Calculated properties

SrO2 [I4/mmm, no. 139] (under 12 GPa pressure) was studied in hybrid DFT (HSE06), where its volumetric strain equals -10.63 %.
Within DFT (r2SCAN), ordered In0.5Ga0.5Te [P4/mmm, no. 123] (under 3 GPa pressure) is found to have a volumetric strain of -5.446 %.